Formula & System & Method & Film thickness required to reach an optical density of 3 at 193 nm [nm] & Optical constant n of the film at a wavelength of 193 nm & Extinction coefficient k of the film at 193 nm \\
\hline
stannite-type Cu2ZnSiTe4 & gap: HSE06 & r²SCAN+rVV10 with the gap of HSE06, with independent particles & 47 & 2.04 & 2.23 \\